Computed values

crystal & symmetry & method & remark & enthalpy of formation [eV per atom] & lab value \\
\hline
URuGa$_5$ & No. 123 & PBEsol & not the ground state & -0.33 & - \\
Cs2WO4 & Cmcm & r²SCAN+rVV10 & - & -2.32 & - \\
RhSn & P63/mmc & r²SCAN & - & -0.48 & - \\
Li12BiSb3 & Pm-3m & r²SCAN & - & -0.73 & - \\
CsPbMnCl$_6$ & No. 1 & r²SCAN+U+rVV10 & - & -1.54 & - \\
K$_3$ZnF$_6$ & No. 2 & SOGGA & - & -2.35 & - \\
FrBe$_2$BO$_3$F$_2$ & No. 155 & rSCAN & doubtful: it includes the strain energy of another functional's geometry & -3.06 & - \\
Zr$_3$TiN & No. 221 & r²SCAN & - & -0.78 & - \\
Mn4AlGe & Pmc21 & r²SCAN & - & -0.17 & - \\
Sr$_2$CuGa$_7$ & No. 115 & r²SCAN & - & -0.45 & - \\
La$_2$GeS & No. 141 & r²SCAN & - & -1.75 & - \\
bismuth tantalate (BiTaO$_4$) & No. 141 & PBEsol & - & -2.15 & - \\
Bi4Ti3O12 & I4/mmm & r²SCAN & - & -2.23 & - \\
hexagonal PtSn & - & HSE06, corrected for spin-orbit coupling & - & -0.66 & formation enthalpy = -117 kJ/mol (NiAs type, 298 K) \\
ScCo3Si7 & R-3c & r²SCAN & - & -0.45 & - \\
YFe$_3$Ga$_2$ & No. 191 & r²SCAN & - & -0.25 & - \\
NaBa7Bi3Se3 & R3 & r²SCAN & - & -1.59 & - \\
Zr$_6$RuAs$_2$ & No. 189 & r²SCAN & - & -0.82 & - \\
In$_4$Br$_3$F & No. 31 & r²SCAN+rVV10 & - & -0.97 & - \\
pyrophanite (manganese titanate) & - & LDA & - & -2.61 & formation enthalpy = -1355.6 kJ/mol, or -2.81 eV/atom (298 K) \\
Pt$_2$B & No. 194 & revPBE+D3 & - & -0.17 & - \\
PbTcI6 & C2/m & r²SCAN+rVV10 & - & -0.34 & - \\
Mg$_4$Rh$_3$Zn & No. 139 & r²SCAN & - & -0.45 & - \\
scheelite strontium tungstate & - & rVV10 & - & -2.88 & formation enthalpy = -2.84 eV/atom (298 K) \\